With HSE06, we obtain for interstitial Li in amorphous LaAlO3 (mean over sites) (remark: this method missed its lab check; a learned potential made the glass; only 1 of 6 sites gave a value) a vertical defect level above E<sub>v</sub>, charge state 0 to +1 of 3.56 eV and a vertical CTL (0 → +1) depth from the CBM of 1.74 eV.